DFT results

Crystal & Symmetry & Theory & Result \\
\hline
Lu2TeS & R3m & r²SCAN & conventional cell volume (hexagonal axes, 12 atoms) 276.0 Å³ \\
HfTaMnAu$_9$ & I4/mmm, #139 & PET-OMat-S (machine-learned potential) & unit cell volume (48 atoms) 869.8 Å³ \\
SrN6 & Fddd & B3LYP+SOC & conventional cell volume (Z = 8) 877.5 Å³; volume per atom 15.67 Å³ \\
Ag$_2$CuNiIn$_8$ & P422, #89 & SevenNet-l3i5 (machine-learned potential) & volume of the conventional unit cell (12 atoms) 256.9 Å³ \\
TiMo & Pmm2 & PET-MAD-S 1.6 (machine-learned potential) & unit-cell volume 129.7 Å³; number of formula units Z 4 \\
IrAsP & P21/c & r²SCAN & unit cell volume (Z = 4) 197.4 Å³ \\
Sn7Ge3PbSi & P3m1 & PBEsol+D3 & volume of the unit cell (Z = 1) 363.7 Å³; volume per atom 30.31 Å³ \\
NiMnSb2O8 & Cmmm & PET-OMat-S (machine-learned potential) & unit cell volume 266.7 Å³; number of atoms in the cell 24 \\